Computed values

| Compound | Symmetry | Functional | Result | measured |
|---|---|---|---|---|
| CaLaPd4Ge2 | P-6m2 | r²SCAN | energy above the ground-state hull 94 meV per atom; cohesive energy (E_coh) 4.53 eV per atom; Fermi-level density of states 0.55 per eV per atom; γ_band 10.32 mJ/(mol K²); volumetric mass density 7.74 g/cm^3 | - |
| Au2CuMn | I4/mmm | r²SCAN | energy above the ground-state hull 34 meV per atom; cohesive energy (E_coh) 3.68 eV per atom; Fermi-level density of states 0.31 per eV per atom; γ_band 2.96 mJ/(mol K²); volumetric mass density 13.73 g/cm^3; ΔHf (incl. SOC) -0.205 eV per atom | - |
| GaPdSc2 | Fm-3m | r²SCAN | energy above the ground-state hull 17 meV per atom; cohesive energy (E_coh) 4.53 eV per atom; Fermi-level density of states 0.61 per eV per atom; γ_band 5.72 mJ/(mol K²); volumetric mass density 6.00 g/cm^3 | - |
| HfPa8S17 | C2/m | r²SCAN | energy above the ground-state hull 0.0 meV per atom; cohesive energy (E_coh) 6.05 eV per atom; Fermi-level density of states 0.54 per eV per atom; γ_band 33.3 mJ/(mol K²); volumetric mass density 7.19 g/cm^3; ΔHf (incl. SOC) -1.917 eV per atom | - |
| MnNb3Rh4 | Pmma | r²SCAN | energy above the ground-state hull 18 meV per atom; cohesive energy (E_coh) 5.97 eV per atom; Fermi-level density of states 0.67 per eV per atom; γ_band 12.64 mJ/(mol K²); volumetric mass density 10.15 g/cm^3 | - |
| Rh4Sb3Te5 | R3 | r²SCAN | energy above the ground-state hull 15 meV per atom; cohesive energy (E_coh) 3.92 eV per atom; Fermi-level density of states 0.38 per eV per atom; γ_band 10.8 mJ/(mol K²); volumetric mass density 8.71 g/cm^3; ΔHf (incl. SOC) -0.511 eV per atom | - |
| AuFe4Ti5 | P4/mmm | r²SCAN | energy above the ground-state hull 30 meV per atom; cohesive energy (E_coh) 4.81 eV per atom; Fermi-level density of states 0.67 per eV per atom; γ_band 15.9 mJ/(mol K²); volumetric mass density 7.72 g/cm^3; ΔHf (incl. SOC) -0.263 eV per atom | - |
| Tl2PbMnCl8 | P2/m | r2SCAN+U+rVV10 | energy above the ground-state hull 121 meV per atom; Fermi-level density of states 0.27 per eV per atom; γ_band 7.7 mJ/(mol K²); volumetric mass density 4.70 g/cm^3; ΔHf (incl. SOC) -1.078 eV per atom | - |
| SbSnTi6 | Pm-3 | r²SCAN | energy above the ground-state hull 4 meV per atom; cohesive energy (E_coh) 4.63 eV per atom; Fermi-level density of states 1.01 per eV per atom; γ_band 19.12 mJ/(mol K²); volumetric mass density 6.06 g/cm^3; ΔHf (incl. SOC) -0.389 eV per atom | - |
| Fe3LaTa2 | P4/mmm | r²SCAN | energy above the ground-state hull 225 meV per atom; cohesive energy (E_coh) 5.49 eV per atom; Fermi-level density of states 0.67 per eV per atom; γ_band 9.48 mJ/(mol K²); volumetric mass density 11.14 g/cm^3; ΔHf (incl. SOC) 0.143 eV per atom | - |
| HfZr2Co | Cmcm | r²SCAN | energy above the ground-state hull 61 meV per atom; cohesive energy (E_coh) 5.76 eV per atom; Fermi-level density of states 0.79 per eV per atom; γ_band 7.44 mJ/(mol K²); volumetric mass density 8.87 g/cm^3; ΔHf (incl. SOC) -0.149 eV per atom | - |
| Cs3Cu8Se6 | C2/m | r²SCAN | energy above the ground-state hull 17 meV per atom; cohesive energy (E_coh) 3.41 eV per atom; Fermi-level density of states 0.32 per eV per atom; γ_band 12.9 mJ/(mol K²); volumetric mass density 5.99 g/cm^3 | - |
| Au5Sb | C2/m | r²SCAN | energy above the ground-state hull 102 meV per atom; cohesive energy (E_coh) 3.19 eV per atom; Fermi-level density of states 0.36 per eV per atom; γ_band 5.16 mJ/(mol K²); volumetric mass density 16.33 g/cm^3; ΔHf (incl. SOC) 0.099 eV per atom | - |
| A-site-ordered perovskite Cu3Mn4O12Y | Im-3 | r²SCAN | energy above the ground-state hull 4 meV per atom; cohesive energy (E_coh) 5.06 eV per atom; Fermi-level density of states 0.20 per eV per atom; γ_band 9.6 mJ/(mol K²); volumetric mass density 6.07 g/cm^3 | - |
| Zr3Au4 | I4/mmm | r²SCAN | energy above the ground-state hull 19 meV per atom; cohesive energy (E_coh) 5.02 eV per atom; Fermi-level density of states 0.43 per eV per atom; γ_band 7.07 mJ/(mol K²); volumetric mass density 12.97 g/cm^3; ΔHf (incl. SOC) -0.648 eV per atom | - |
| In2Ir2PdSnY3 | Amm2 | r²SCAN | energy above the ground-state hull 8 meV per atom; cohesive energy (E_coh) 5.18 eV per atom; Fermi-level density of states 0.70 per eV per atom; γ_band 14.85 mJ/(mol K²); volumetric mass density 9.59 g/cm^3; ΔHf (incl. SOC) -0.862 eV per atom | - |
| Ti2NbMn | P4/mmm | r²SCAN | energy above the ground-state hull 32 meV per atom; cohesive energy (E_coh) 4.79 eV per atom; Fermi-level density of states 0.75 per eV per atom; γ_band 7.04 mJ/(mol K²); volumetric mass density 6.58 g/cm^3 | - |
| CoGa2Y | Cmmm | r²SCAN | energy above the ground-state hull 35 meV per atom; cohesive energy (E_coh) 4.18 eV per atom; Fermi-level density of states 0.48 per eV per atom; γ_band 4.48 mJ/(mol K²); volumetric mass density 6.65 g/cm^3 | - |
| PdPt3Cu2 | P-3m1 | r²SCAN | energy above the ground-state hull 7 meV per atom; cohesive energy (E_coh) 4.96 eV per atom; Fermi-level density of states 0.78 per eV per atom; γ_band 11.04 mJ/(mol K²); volumetric mass density 16.05 g/cm^3; ΔHf (incl. SOC) -0.130 eV per atom | - |
| Mn6P4Zn | P-6m2 | r²SCAN | energy above the ground-state hull 63 meV per atom; cohesive energy (E_coh) 3.58 eV per atom; Fermi-level density of states 0.49 per eV per atom; γ_band 12.5 mJ/(mol K²); volumetric mass density 5.84 g/cm^3 | - |
| Ni3SiV2 | R-3m | r²SCAN | energy above the ground-state hull 0.0 meV per atom; cohesive energy (E_coh) 5.09 eV per atom; Fermi-level density of states 0.95 per eV per atom; γ_band 13.38 mJ/(mol K²); volumetric mass density 7.21 g/cm^3 | - |
| Rh3Te4 | C2/m | r²SCAN | energy above the ground-state hull 0.0 meV per atom; cohesive energy (E_coh) 4.06 eV per atom; Fermi-level density of states 0.41 per eV per atom; γ_band 6.79 mJ/(mol K²); volumetric mass density 8.75 g/cm^3; ΔHf (incl. SOC) -0.420 eV per atom | - |
| TiSnSe2 | R-3m | r²SCAN | energy above the ground-state hull 71 meV per atom; cohesive energy (E_coh) 4.15 eV per atom; Fermi-level density of states 0.47 per eV per atom; γ_band 4.44 mJ/(mol K²); volumetric mass density 5.57 g/cm^3; ΔHf (incl. SOC) -0.899 eV per atom | - |
| Sc4Ni2CuZn | R-3m | r²SCAN | energy above the ground-state hull 16 meV per atom; cohesive energy (E_coh) 4.24 eV per atom; Fermi-level density of states 0.63 per eV per atom; γ_band 11.92 mJ/(mol K²); volumetric mass density 5.33 g/cm^3 | - |
| Ba4O3F | Pm-3m | r²SCAN | energy above the ground-state hull 85 meV per atom; cohesive energy (E_coh) 4.97 eV per atom; Fermi-level density of states 0.24 per eV per atom; γ_band 4.40 mJ/(mol K²); volumetric mass density 6.06 g/cm^3 | - |
| Y2Ni16Zn | R3m | r²SCAN | energy above the ground-state hull 17 meV per atom; cohesive energy (E_coh) 4.62 eV per atom; Fermi-level density of states 1.08 per eV per atom; γ_band 48.4 mJ/(mol K²); volumetric mass density 8.36 g/cm^3 | - |
| AsCoCr | Pnma | r²SCAN | energy above the ground-state hull 56 meV per atom; cohesive energy (E_coh) 3.91 eV per atom; Fermi-level density of states 0.35 per eV per atom; γ_band 2.49 mJ/(mol K²); volumetric mass density 7.73 g/cm^3 | - |
| polydymite (Ni3S4) | - | r²SCAN | energy above the ground-state hull 0.0 meV per atom; cohesive energy (E_coh) 4.17 eV per atom; Fermi-level density of states 0.41 per eV per atom; γ_band 6.72 mJ/(mol K²); volumetric mass density 4.84 g/cm^3 | density 4.7458 g/cm³ (300 K) |
| CaCu2Ga2 | I4/mmm | r²SCAN | energy above the ground-state hull 61 meV per atom; cohesive energy (E_coh) 3.41 eV per atom; Fermi-level density of states 0.41 per eV per atom; γ_band 4.85 mJ/(mol K²); volumetric mass density 5.83 g/cm^3 | - |
| BaGeInMg2 | I4mm | r²SCAN | energy above the ground-state hull 13 meV per atom; cohesive energy (E_coh) 2.84 eV per atom; Fermi-level density of states 0.28 per eV per atom; γ_band 3.25 mJ/(mol K²); volumetric mass density 4.57 g/cm^3 | - |
| MgRhSn | P-62m | r²SCAN | energy above the ground-state hull 46 meV per atom; cohesive energy (E_coh) 3.94 eV per atom; Fermi-level density of states 0.43 per eV per atom; γ_band 3.06 mJ/(mol K²); volumetric mass density 7.55 g/cm^3; ΔHf (incl. SOC) -0.467 eV per atom | - |
| AlBa3GaSi2 | Imm2 | r²SCAN | energy above the ground-state hull 0.0 meV per atom; cohesive energy (E_coh) 3.64 eV per atom; Fermi-level density of states 0.36 per eV per atom; γ_band 6.02 mJ/(mol K²); volumetric mass density 4.31 g/cm^3 | - |